DFT results

Compound; Symmetry; Functional; Remark; Result; expt.
strontium peroxide (SrO2); I4/mmm; r2SCAN, harmonic, at constant volume; -; harmonic heat capacity at 298 K by r2SCAN 63.9 J/(mol K); heat capacity = 69 J/(mol K) (298 K)
melt-quenched amorphous Zn₀.₅₁Al₀.₃₅Ga₀.₀₇Mg₀.₀₇O₁.₂₁; -; r2SCAN+rVV10; a learned potential made the glass; "vibrational entropy at 300 K 2.30 k_B per atom; zero-point energy 72.7 meV/atom"; -
RhSn₃Y₃; C2/m; r²SCAN; -; "energy above hull 13 meV/atom; cohesive energy 4.82 eV/atom; states at Fermi level 0.58 per eV per atom; unenhanced Sommerfeld coefficient 9.59 mJ/(mol K²); density 6.88 g/cm³; formation energy with spin-orbit coupling -0.883 eV/atom"; -
BiP₂Sn; R3̄m; r²SCAN; -; "energy above hull 111 meV/atom; cohesive energy 3.00 eV/atom; states at Fermi level 0.41 per eV per atom; unenhanced Sommerfeld coefficient 3.84 mJ/(mol K²); density 7.05 g/cm³; formation energy with spin-orbit coupling 0.130 eV/atom"; -
Mg₅O₁₅Ta₄; P1; r2SCAN, harmonic; -; "ratio of the lowest phonon gap's upper edge to its lower (1 if there is no gap) by r2SCAN 1.02; zero-point energy by r2SCAN 72.5 meV per atom; vibrational entropy at 298 K by r2SCAN 403 J/(mol K)"; -
In₅Sc₆Sn; Immm; r²SCAN; -; "energy above hull 18 meV/atom; cohesive energy 3.85 eV/atom; states at Fermi level 0.56 per eV per atom; unenhanced Sommerfeld coefficient 15.7 mJ/(mol K²); density 5.98 g/cm³; formation energy with spin-orbit coupling -0.571 eV/atom"; -
GeMn₅; Cmmm; r²SCAN; -; "energy above hull 23 meV/atom; cohesive energy 3.42 eV/atom; states at Fermi level 0.66 per eV per atom; unenhanced Sommerfeld coefficient 9.30 mJ/(mol K²); density 6.90 g/cm³"; -
CaLaPTe; R3m; r²SCAN; -; entropy at 298.15 K 146.64 J/(mol K); -